Simulation summary

CaN2Si in Pbca was studied in MS2, where its volume of the conventional unit cell equals 769.9 Å³ and its number of formula units Z equals 16.
Within SevenNet-0 (machine-learned potential), Br6CaIn2Pb in R3 is found to have a volume of the conventional unit cell (hexagonal axes, 30 atoms) of 1129 Å³.
α-O2Pt in P-3m1 was studied in PET-MAD-S 1.6+D3(BJ) (machine-learned potential), where its volume of the conventional unit cell (Z = 1) equals 34.36 Å³ and its volume per atom equals 11.45 Å³.
PtRu in P4/mmm was studied in HSE06, where its volume of the conventional unit cell (2 atoms) equals 28.31 Å³.
Within r2SCAN, Zn4STe3 in P3m1 is found to have a volume of the conventional unit cell (8 atoms) of 210.2 Å³.
CuHfNiRh in Pmmm was studied in MS-PBEl, where its volume of the conventional unit cell (Z = 1) equals 54.82 Å³ and its volume per atom equals 13.71 Å³.
Within MACE-MPA-0 (machine-learned potential), EuHg2 in P6/mmm is found to have a volume of the conventional unit cell of 83.96 Å³ and a number of atoms in the cell of 3.
Within r2SCAN, Cs2SnTe3 in C2/m is found to have a volume of the conventional unit cell of 1188 Å³ and a number of formula units Z of 4.
Within r2SCAN+rVV10, CaH in P4/nmm is found to have a volume of the conventional unit cell (4 atoms) of 83.28 Å³.
Within rVV10, MoPtSe4 in P2/m (remark: not the ground state) is found to have a volume of the conventional unit cell of 133.7 Å³ and a number of atoms in the cell of 6.
Within r2SCAN+D4, BiNbO4 in C2/c is found to have a volume of the conventional unit cell (Z = 4) of 313.7 Å³.
Within WC, LaNaO6Zr2 in P4/mmm is found to have a volume of the conventional unit cell (Z = 1) of 137.9 Å³.